Simulation summary

Ga4P2AsSb (Cm) by DFT (PBE) -> cell volume V 379.9 Å³, number of formula units Z 2
SnGeC12 (R3m) by GFN1-xTB (tight binding) -> cell volume V (hexagonal axes) 314.8 Å³, number of atoms in the cell 42
BaMg2P2O8 (P-3) by DFT (r2SCAN) -> cell volume V (Z = 1) 199.2 Å³, volume per atom 15.32 Å³
TaYSe3S3 (Pm) by r2SCAN+D3(BJ) -> cell volume V 176.4 Å³, number of formula units Z 1
BiLi2RbBr6 (R-3) by PET-OMat-S (machine-learned potential) -> cell volume V (hexagonal axes, Z = 3) 1091 Å³
NiGd (Cmcm) by MACE-MPA-0 (a learned potential that was trained on PBE), at its own relaxed structure and not DFT's -> cell volume V 165.7 Å³, number of formula units Z 4
In5PAs3Sb (Imm2) by DFT (r2SCAN) -> cell volume V 583.7 Å³, number of formula units Z 2, volume per atom 29.18 Å³
RhIrTi2 (Fm-3m) by rMS-RPBEl -> cell volume V 238.1 Å³, number of atoms in the cell 16
Be6Te5Se (Cm) by DFT-LDA -> cell volume V 497.1 Å³, number of formula units Z 2
V5Se2 (I4/mmm) by HSE06+D3(BJ) -> cell volume V (14 atoms) 195.6 Å³
rock-salt TiC (Fm-3m) by DFT (PBEsol) -> cell volume V 79.14 Å³, number of formula units Z 4, volume per atom 9.892 Å³
Hf10PbSi (C2/m) by HSE12s -> cell volume V (Z = 2) 523.8 Å³, volume per atom 21.83 Å³
CuSrSi (P6_3/mmc) by PET-OMAD-S (machine-learned potential) -> cell volume V 131.8 Å³, number of atoms in the cell 6
HfTe (P4/nmm) by r2SCAN+rVV10 -> cell volume V 99.00 Å³, number of atoms in the cell 4, volume per atom 24.75 Å³
silicon diselenide (P-3m1) by rVV10 -> cell volume V (Z = 1) 66.93 Å³
ordered Mg0.2Hg0.4Zn0.4Te (C2) by DFT (PBEsol) (remark: doubtful: it relaxed to a cell whose proportions differ from the given one's by over 8%) -> cell volume V (20 atoms) 632.0 Å³